Calculations on W3Zn2CdAl6 (Fmmm) with r²SCAN yield a density of states within about 0.4 eV of the Fermi level of 0.094 states/eV per atom.